Simulation summary

With r²SCAN+U, we obtain for MnSc₂SnO₆ (R3, rhombohedral) a Mn-site Vzz of 3.13 ×10²¹ V/m², a η of the EFG at Mn of 0.00, a Mn quadrupolar coupling magnitude of 25.0 MHz, a highest ν_NQR(Mn) of 7.50 MHz, a Sn-site Vzz of 2.73 ×10²¹ V/m² and a η of the EFG at Sn of 0.00.
With r²SCAN, we obtain for Y₃RhPt₂InSn₂ (Amm2, orthorhombic) a Rh-site Vzz of 8.37 ×10²¹ V/m², a η of the EFG at Rh of 0.14, an In-site Vzz of -4.29 ×10²¹ V/m², a η of the EFG at In of 0.48, an In quadrupolar coupling magnitude of 80.2 MHz and a highest ν_NQR(In) of 13.1 MHz.
Calculations on Eu₂ZnAl₇ (P4mm, tetragonal) with r²SCAN yield a Zn-site Vzz of -1.11 ×10²¹ V/m², a η of the EFG at Zn of 0.00, a Zn quadrupolar coupling magnitude of 3.27 MHz and a highest ν_NQR(Zn) of 0.982 MHz.
With r²SCAN, we obtain for V₅Ge₂B (I4/mcm, tetragonal) a Ge-site Vzz of 7.61 ×10²¹ V/m², a η of the EFG at Ge of 0.10, a Ge quadrupolar coupling magnitude of 36.1 MHz, a highest ν_NQR(Ge) of 6.01 MHz, a B-site Vzz of 1.15 ×10²¹ V/m² and a η of the EFG at B of 0.00.
Calculations on Li2ThP2 (P-3m1) with r²SCAN yield a Li-site Vzz of -0.007 ×10²¹ V/m², a η of the EFG at Li of 0.00, a Li quadrupolar coupling magnitude of 0.0067 MHz, a highest ν_NQR(Li) of 0.0034 MHz, a Th-site Vzz of 8.86 ×10²¹ V/m² and a η of the EFG at Th of 0.00.
Calculations on C₁₆H₁₃ClN₂S (P1̄, triclinic) with r²SCAN+rVV10 yield a S-site Vzz of 16.2 ×10²¹ V/m², a η of the EFG at S of 0.63, a S quadrupolar coupling magnitude of 27.1 MHz, a highest ν_NQR(S) of 14.4 MHz, a Cl-site Vzz of 34.9 ×10²¹ V/m² and a η of the EFG at Cl of 0.14.
With r²SCAN, we obtain for CaRh₂P₂ (P3̄m1, trigonal) a Ca-site Vzz of -0.28 ×10²¹ V/m², a η of the EFG at Ca of 0.00, a Ca quadrupolar coupling magnitude of 0.280 MHz, a highest ν_NQR(Ca) of 0.060 MHz, a Rh-site Vzz of 1.59 ×10²¹ V/m² and a η of the EFG at Rh of 0.00.
Calculations on C₁₂H₁₄O₄S (P2₁, monoclinic) with r²SCAN+rVV10 yield a S-site Vzz of -1.96 ×10²¹ V/m², a η of the EFG at S of 0.37, a S quadrupolar coupling magnitude of 3.28 MHz and a highest ν_NQR(S) of 1.68 MHz.
Calculations on LaIn5 (Immm) with r²SCAN yield a La-site Vzz of -2.40 ×10²¹ V/m², a η of the EFG at La of 0.85, a La quadrupolar coupling magnitude of 11.9 MHz and a highest ν_NQR(La) of 2.36 MHz.
With r²SCAN, we obtain for Ac₂Ni₂In (Cmmm, orthorhombic) an Ac-site Vzz of -8.57 ×10²¹ V/m², a η of the EFG at Ac of 0.51, a Ni-site Vzz of 4.61 ×10²¹ V/m², a η of the EFG at Ni of 0.01, a Ni quadrupolar coupling magnitude of 18.1 MHz and a highest ν_NQR(Ni) of 9.03 MHz.
With r²SCAN, we obtain for Gd₂Cu₂O₂TeSe (P4mm, tetragonal) a Cu-site Vzz of 1.02 ×10²¹ V/m², a η of the EFG at Cu of 0.11, a Cu quadrupolar coupling magnitude of 5.43 MHz, a highest ν_NQR(Cu) of 2.72 MHz, an O-site Vzz of 0.55 ×10²¹ V/m² and a η of the EFG at O of 0.77.
With r²SCAN, we obtain for Ba₃Pd₇Sn₂ (R3̄m, rhombohedral) a Sn-site Vzz of -12.1 ×10²¹ V/m² and a η of the EFG at Sn of 0.00.
Calculations on ScAgSi (Pnma, orthorhombic) with r²SCAN yield a Sc-site Vzz of 1.14 ×10²¹ V/m², a η of the EFG at Sc of 0.71, a Sc quadrupolar coupling magnitude of 6.06 MHz, a highest ν_NQR(Sc) of 1.23 MHz, an Ag-site Vzz of -3.12 ×10²¹ V/m² and a η of the EFG at Ag of 0.26.
Calculations on K₂DyBiTe₄ (P2/m, monoclinic) with r²SCAN+rVV10 yield a Bi-site Vzz of 5.88 ×10²¹ V/m², a η of the EFG at Bi of 0.43, a Bi quadrupolar coupling magnitude of 60.0 MHz and a highest ν_NQR(Bi) of 9.84 MHz.
With r²SCAN, we obtain for CaAu10Al2 (Fmmm) a Ca-site Vzz of 2.62 ×10²¹ V/m², a η of the EFG at Ca of 0.00, a Ca quadrupolar coupling magnitude of 2.59 MHz, a highest ν_NQR(Ca) of 0.555 MHz, an Al-site Vzz of 0.72 ×10²¹ V/m² and a η of the EFG at Al of 0.41.
Calculations on HfIrGa (P6̄2m, hexagonal) with r²SCAN yield a Ga-site Vzz of 6.33 ×10²¹ V/m² and a η of the EFG at Ga of 0.04.